With r²SCAN, we obtain for hcp Sc (space group P63/mmc) a unit cell volume of 49.94 Å³ and a number of atoms in the cell of 2.